formula & symmetry & case & theory & result & expt. \\
\hline
TlSbTe₂ (thallium antimony telluride) & R3̄m & temp. 300 K & r2SCAN+rVV10 & phononic part of the thermal conductivity 1.1 W/(m K); isotopically pure κph 1.1 W/(m K); phonon thermal conductivity for a grain size of 100 nm 0.98 W/(m K); lattice contribution to the thermal diffusivity 0.92 mm²/s; isochoric heat capacity Cv 1.23 MJ/(m³ K); heat-capacity-weighted phonon–phonon linewidth in per cent of frequency 5.7 & thermal conductivity 0.6 W/(m K) (α-NaFeO2 type, lattice part) \\
Rb2PdC2 & P-3m1 & at 300 K & r2SCAN & phonon thermal conductivity along the a axis 1.8 W/(m K); κ_lat (b axis) 1.8 W/(m K) & - \\
Ru₂O₅ & C2/m & temp. 300 K & r2SCAN & phononic part of the thermal conductivity 32 W/(m K); isotopically pure κph 32 W/(m K); phonon thermal conductivity for a grain size of 100 nm 15 W/(m K); lattice contribution to the thermal diffusivity 13 mm²/s; isochoric heat capacity Cv 2.43 MJ/(m³ K); heat-capacity-weighted phonon–phonon linewidth in per cent of frequency 0.86 & - \\
Ga₂AuAgTe₄ & I4̄ & temp. 300 K & r2SCAN+rVV10 & phononic part of the thermal conductivity 0.56 W/(m K); isotopically pure κph 0.56 W/(m K); phonon thermal conductivity for a grain size of 100 nm 0.46 W/(m K); lattice contribution to the thermal diffusivity 0.41 mm²/s; isochoric heat capacity Cv 1.34 MJ/(m³ K); heat-capacity-weighted phonon–phonon linewidth in per cent of frequency 6.5 & - \\
AgVAsO6 & C2/c & at 600 K & r2SCAN & phononic part of the thermal conductivity 3.1 W/(m K); isotopically pure κph 3.1 W/(m K); phonon thermal conductivity for a grain size of 100 nm 2.6 W/(m K); lattice contribution to the thermal diffusivity 0.93 mm²/s; isochoric heat capacity Cv 3.38 MJ/(m³ K); heat-capacity-weighted phonon–phonon linewidth in per cent of frequency 5.9 & - \\
Au₃P₁₁ & Cm & temp. 300 K & r2SCAN & phonon thermal conductivity along the a axis 1.3 W/(m K); κ_lat (b axis) 0.47 W/(m K); κ_lat (c axis) 0.63 W/(m K) & - \\
PbSr₃F₈ & I4/mmm & temp. 300 K & r2SCAN & phononic part of the thermal conductivity 3.3 W/(m K); isotopically pure κph 3.3 W/(m K); phonon thermal conductivity for a grain size of 100 nm 2.4 W/(m K); lattice contribution to the thermal diffusivity 1.4 mm²/s; isochoric heat capacity Cv 2.31 MJ/(m³ K); heat-capacity-weighted phonon–phonon linewidth in per cent of frequency 3.9 & - \\
PS2F & Pnna & at 300 K & r2SCAN+rVV10 & phononic part of the thermal conductivity 2.1 W/(m K); isotopically pure κph 2.1 W/(m K); phonon thermal conductivity for a grain size of 100 nm 1.9 W/(m K); lattice contribution to the thermal diffusivity 1.3 mm²/s; isochoric heat capacity Cv 1.56 MJ/(m³ K); heat-capacity-weighted phonon–phonon linewidth in per cent of frequency 3.0 & - \\